Simulation summary

## Y3ScAl4O12 (No. 6)
r²SCAN results
unit-cell volume (20 atoms): 199.6 Å³
volume per atom: 9.980 Å³

## copper trifluoride (No. 167)
HSE12 results
remark: doubtful
unit cell volume (hexagonal axes, Z = 6): 308.5 Å³